Computed values

KNaCu$_{6}$S$_{4}$ (space group R$\bar{3}$m)
functional: DFT-r2SCAN
modulus of rigidity (G): 11 GPa
modulus of elasticity: 29 GPa

Zn$_{3}$GaAl$_{12}$ (space group P4/mmm)
functional: DFT-r2SCAN
modulus of rigidity (G): 34.6 GPa
modulus of elasticity: 91.7 GPa
Poisson's ratio: 0.33
density: 3.88 g/cm^3
bulk modulus B: 87.9 GPa
universal anisotropic index: 0.00

Sc$_{4}$NiCu$_{2}$Ag (space group R$\bar{3}$m)
functional: DFT-r2SCAN
modulus of rigidity (G): 38.4 GPa
modulus of elasticity: 102 GPa
Poisson's ratio: 0.33
density: 5.67 g/cm^3
bulk modulus B: 98.7 GPa
universal anisotropic index: 0.07

tetragonal AgI (space group P4/nmm)
functional: r2SCAN+rVV10
modulus of rigidity (G): 6.4 GPa
modulus of elasticity: 17.2 GPa
Poisson's ratio: 0.34
density: 6.27 g/cm^3
bulk modulus B: 17.1 GPa
universal anisotropic index: 1.4
measured: AgI (B4, P63mc): bulk modulus = 24 GPa (295 K); AgI (cubic): density = 5.67 g/cm³; AgI (wurtzite, P63mc): shear modulus = 4.39 GPa (298 K, Hill average of measured single-crystal constants, ultrasonic pulse); AgI (β, P63mc): Young's modulus = 12 GPa, Poisson's ratio = 0.4

B20 CoSi
functional: DFT-r2SCAN
modulus of rigidity (G): 132 GPa
modulus of elasticity: 337 GPa

NaFeSe$_{2}$ (space group P3m1)
functional: DFT-r2SCAN
modulus of rigidity (G): 14 GPa
modulus of elasticity: 37 GPa

Y2MnGa8 (space group P4/mmm)
functional: DFT-r2SCAN
modulus of rigidity (G): 47.5 GPa
modulus of elasticity: 117 GPa
Poisson's ratio: 0.23
density: 6.46 g/cm^3
bulk modulus B: 73.0 GPa
universal anisotropic index: 0.14

MnInAlS4 (space group Pnma)
functional: DFT-r2SCAN
modulus of rigidity (G): 30 GPa
modulus of elasticity: 78 GPa

NiCrSe4 (space group C2/m)
functional: r2SCAN+rVV10
modulus of rigidity (G): 15.9 GPa
modulus of elasticity: 43.0 GPa
Poisson's ratio: 0.35
density: 6.04 g/cm^3
bulk modulus B: 41.1 GPa
universal anisotropic index: 3.4

ZnBe$_{3}$O$_{4}$ (space group I$\bar{4}$2m)
functional: DFT-r2SCAN
modulus of rigidity (G): 115 GPa
modulus of elasticity: 289 GPa

Zn5Al3 (space group Cmmm)
functional: DFT-r2SCAN
modulus of rigidity (G): 24.7 GPa
modulus of elasticity: 67.8 GPa
Poisson's ratio: 0.37
density: 5.61 g/cm^3
bulk modulus B: 88.4 GPa
universal anisotropic index: 4.8

HfGeSi (space group Cmcm)
functional: DFT-r2SCAN
modulus of rigidity (G): 86.7 GPa
modulus of elasticity: 212 GPa
Poisson's ratio: 0.22
density: 9.07 g/cm^3
bulk modulus B: 124 GPa
universal anisotropic index: 0.29

ZnFe2(AsO4)2(OH)2 (space group P21/c)
functional: r2SCAN+U
modulus of rigidity (G): 50.8 GPa
modulus of elasticity: 130 GPa
Poisson's ratio: 0.28
density: 4.32 g/cm^3
bulk modulus B: 97.5 GPa
universal anisotropic index: 0.40

Li$_{2}$ZnMo$_{2}$O$_{8}$ (space group R3)
functional: DFT-r2SCAN
modulus of rigidity (G): 14 GPa
modulus of elasticity: 36 GPa

sodalite-type Ca$_{4}$Al$_{6}$O$_{13}$
functional: DFT-r2SCAN
modulus of rigidity (G): 35.3 GPa
modulus of elasticity: 94.9 GPa
Poisson's ratio: 0.34
density: 2.59 g/cm^3
bulk modulus B: 101 GPa
universal anisotropic index: 0.09
measured: density = 2.5 g/cm³ (sodalite type, single crystal, directly measured density)

Pd$_{5}$CuAg$_{4}$ (space group P4/mmm)
functional: DFT-r2SCAN
modulus of rigidity (G): 44.1 GPa
modulus of elasticity: 120 GPa
Poisson's ratio: 0.36
density: 11 g/cm^3
bulk modulus B: 145 GPa
universal anisotropic index: 1.5